DFT results

Compound	Symmetry	Method	Result
Mg2MnAu8	No. 12	r²SCAN	Mn-site μ_spin magnitude (incl. SOC) 4.31 μ_B; net spin magnetisation including spin-orbit coupling 4.42 μB per formula unit
Rb4K5As3	No. 12	r2SCAN+rVV10	nearest-neighbour K–As distance 3.03 angstrom; nearest-neighbour Rb–K distance 3.34 angstrom; nearest-neighbour Rb–As distance 3.55 angstrom
TlAuSe6	No. 2	r2SCAN+rVV10	theoretical E_gap 0.53 eV
Ag2AuAl	No. 12	r²SCAN	(ρλ)_max (worst transport axis) 12.2 ×10⁻¹⁶ Ω m²